With r2SCAN+rVV10 shifted to the HSE06 gap, we obtain for monoclinic C$_{22}$H$_{13}$F (P2$_{1}$, #4) an E$_{onset}$ (direct absorption, α = 1/μm) of 3.33 eV, a calculated optical absorption onset relative to E$_{g}$ of 0.24 eV, an E$_{onset}$ (direct absorption, α = 10/μm) of 3.38 eV, an optical absorption coefficient for vertical transitions at a wavelength of 589 nm of 0.00 per μm and a theoretical maximum power conversion efficiency of a 0.5 μm thick solar cell from direct absorption of 1.9 %.